Computed values

- CoNi2Si6 [P-3m1]: MACE-MPA-0 (machine-learned potential) unit cell volume (9 atoms) 119.3 Å³, volume per atom 13.26 Å³
- rhombohedral perovskite lanthanum cobalt oxide: r2SCAN+U volume of the unit cell (hexagonal axes, 30 atoms) 344.1 Å³
- HoLiS2 [R-3m, no. 166]: r²SCAN conventional cell volume (hexagonal axes) 241.4 Å³, number of atoms in the cell 12
- Co3Fe [P4/mmm, no. 123]: r²SCAN unit cell volume 89.44 Å³, number of formula units Z 2
- D019 Mg0.75Cd0.25: revPBE+D3(BJ) cell volume (8 atoms) 161.1 Å³
- Ce3B12N2 [I4/mmm, no. 139]: r²SCAN volume of the conventional unit cell (Z = 2) 373.7 Å³
- HgF2 [P42/mnm]: PBEsol (remark: doubtful) unit cell volume (6 atoms) 102.4 Å³, volume per atom 17.06 Å³
- Ta2SiGe [Pmmm, no. 47]: vdW-DF-cx cell volume 64.12 Å³, number of formula units Z 1
- Nb2V [I4/mmm, no. 139]: optB88-vdW volume of the unit cell 99.44 Å³, number of formula units Z 2, volume per atom 16.57 Å³
- HgCd2S2Se [Imm2, no. 44]: PET-OMat-S (machine-learned potential) unit cell volume (Z = 2) 331.5 Å³
- SiN2O7 [P6_3/m, no. 176]: MACE-MPA-0 (machine-learned potential) cell volume V (20 atoms) 203.8 Å³
- RhIr3CaSr [R3m, no. 160]: PBEsol unit-cell volume (hexagonal axes) 323.9 Å³, number of atoms in the cell 18
- ordered Ta0.5Nb0.5P [Imm2, no. 44]: WC volume of the conventional unit cell 124.8 Å³, number of atoms in the cell 8, volume per atom 15.60 Å³
- γ-trisilicon tetranitride [Fd-3m, no. 227]: PBEsol unit-cell volume 464.3 Å³, number of atoms in the cell 56, volume per atom 8.292 Å³
- CmTaO4 [P2/c, no. 13]: r²SCAN cell volume V (12 atoms) 157.1 Å³, volume per atom 13.09 Å³
- arsenic(III) selenide (As2Se3) [C2/m, no. 12]: HSE06+D3 volume of the unit cell (20 atoms) 482.5 Å³
- titania-II [Pbcn, no. 60]: LAK unit cell volume (Z = 4) 125.9 Å³, volume per atom 10.49 Å³
- Am3PbI8 [P3m1, no. 156]: r2SCAN+rVV10 unit-cell volume (12 atoms) 509.6 Å³
- ThLa4 [I4/mmm, no. 139]: r2SCAN+rVV10 volume of the conventional unit cell (Z = 2) 348.2 Å³
- Ga4Pt3La [P4/mmm, no. 123]: PET-OMAD-S (machine-learned potential) volume of the conventional unit cell 149.1 Å³, number of atoms in the cell 8, volume per atom 18.64 Å³
- CuIrV2Sc2 [P4/mmm, no. 123]: PBEsol cell volume V 93.68 Å³, number of formula units Z 1
- Y2SbSe [P4/mmm]: r2SCAN+rVV10 unit cell volume 107.0 Å³, number of formula units Z 1, volume per atom 26.74 Å³
- MoMgN2 [P6_3/mmc, no. 194]: PET-OMat-S+D3(BJ) (machine-learned potential) cell volume V (Z = 2) 76.23 Å³
- Pd13Ge2 [P-1, no. 2]: r²SCAN unit cell volume 224.6 Å³, number of atoms in the cell 15
- Mn2LaCaO6 [P2_1/m, no. 11]: r2SCAN+U unit-cell volume (Z = 2) 225.4 Å³
- CuGdO2 [R-3m, no. 166]: r²SCAN cell volume (hexagonal axes) 192.0 Å³, number of atoms in the cell 12
- Ce2N2S [P-3m1, no. 164]: PBEsol volume of the conventional unit cell (5 atoms) 86.17 Å³
- ordered NbW0.5Mo0.5Se4 [Pmm2, no. 25]: rev-vdW-DF2 cell volume 254.9 Å³, number of atoms in the cell 12
- zinc(II) selenide (ZnSe) [R3m, no. 160]: HSE06 conventional cell volume (hexagonal axes, 36 atoms) 834.0 Å³, volume per atom 23.17 Å³
- Ag2CuNi9 [C2/m, no. 12]: MACE-MPA-0 (machine-learned potential) cell volume (Z = 2) 293.2 Å³, volume per atom 12.22 Å³
- ordered Si0.5Ge0.5 [P3m1, no. 156]: GFN1-xTB (tight binding) conventional cell volume (6 atoms) 139.1 Å³
- Ba2MnS4 [Fmmm]: PBEsol (remark: not the ground state) cell volume 650.4 Å³, number of formula units Z 4